- SnH$_{2}$F$_{4}$ (#9): r2SCAN+rVV10 hole density of states mass 6.7 m_e, effective density of valence states at 300 K 4.3e+20 per cm³, distance to the next valence band 0.30 eV
- CuC$_{2}$NH$_{2}$Br (#2): r2SCAN+rVV10 hole density of states mass 6.8 m_e, effective density of valence states at 300 K 4.5e+20 per cm³, distance to the next valence band 0.00 eV
- NaInGe2Cl8 (P-1): r2SCAN+rVV10 hole density of states mass 3.7 m_e, effective density of valence states at 300 K 1.8e+20 per cm³, distance to the next valence band 0.07 eV
- aluminum monosulfide (AlS) (#12): r2SCAN+rVV10 hole density of states mass 3.3 m_e, effective density of valence states at 300 K 1.5e+20 per cm³, distance to the next valence band 1.26 eV
- Mn$_{7}$Sb$_{10}$O$_{18}$Br$_{8}$ (#2): r2SCAN+U+rVV10 hole density of states mass 7.7 m_e, effective density of valence states at 300 K 5.3e+20 per cm³, distance to the next valence band of its spin 0.05 eV
- PbInS$_{2}$Cl (#11): r2SCAN+rVV10 hole density of states mass 2.6 m_e, effective density of valence states at 300 K 1e+20 per cm³, distance to the next valence band 0.23 eV